Calculations on Nb$_{3}$PS$_{3}$ (space group #176) with DFT-r2SCAN yield a net magnetic moment per formula unit of 0.00 μB.
With DFT-r2SCAN, we obtain for Ag$_{2}$IrWO$_{6}$ (space group #63) a net magnetic moment per formula unit of 0.00 μB.
With r²SCAN+U, we obtain for Ti$_{2}$VO$_{4}$ (space group #12) (remark: the magnetic order is undecided) a net magnetic moment per formula unit of 5.00 μB.
Calculations on CoMnNi$_{4}$ (space group #6) with DFT-HSE06 (remark: another spin order may be lower) yield a net magnetic moment per formula unit of 8.75 μB.